1. Sr2As2S5 (space group Pca21): r2SCAN shifted to the HSE06 gap calculated onset–gap separation (E_onset − E_gap) 0.04 eV, threshold energy for direct absorption of 10 per micrometer 2.45 eV, linear absorption coefficient (direct transitions, 589 nm) 2.0 per μm, ideal PCE at 0.5 μm absorber thickness (direct transitions only) 21.0 %
2. SrN3F (space group P21/m): HSE06+BSE exciton binding energy (lowest direct state) 3.158 eV, excitation energy of the lowest-lying bright excitonic state 5.060 eV, n(589 nm) with excitonic effects 1.785
3. cubic double perovskite cesium silver indium bromide: r2SCAN+rVV10 valence-band separation E_v1 − E_v2 0.00 eV
4. Mg2CdZnSe4 (space group P-4m2), +1% biaxial strain in the (110) plane: DFT-r2SCAN volume 26.1 Å^3/atom
5. bismuth(III) sulfide (space group R-3c): DFT-HSE06 calculated minimum direct band gap 1.887 eV; vs lab value: Bi2S3 (Pnma): smallest direct gap = 1.7 eV (electrodeposited film)
6. Li2InSn (space group Pmmn): DFT-r2SCAN total DOS at the Fermi energy calculated with SOC 0.22 per eV per atom
7. C16H10CuN12 (space group P-1): r2SCAN+rVV10 principal component of the electric field gradient at the copper site -15.2 ×10²¹ V/m², EFG asymmetry (Cu) 0.21, unsigned quadrupole coupling constant (QCC) of Cu 81.1 MHz, highest-frequency Cu NQR line 40.8 MHz
8. RbPrSe2(10-14) on top of AlP(110): r2SCAN+rVV10 with HSE06 band edges (remark: 4f levels left out) E_v(RbPrSe2) - E_v(AlP) 0.21 eV, E_c(RbPrSe2) - E_c(AlP) 0.45 eV